Computed values

r²SCAN gives BaCu$_{2}$Ge$_{2}$ in I4/mmm, #139 an atomic volume of 20.1 Å3/atom.
r²SCAN gives alpha-SrGe(PO$_{4}$)$_{2}$ (absolute temperature 300 K) a median group speed of heat-carrying modes in the direction of poorest heat conduction of 2.2 km/s and a median lifetime of the phonons responsible for heat conduction along the hardest heat-flow direction of 8.2 ps.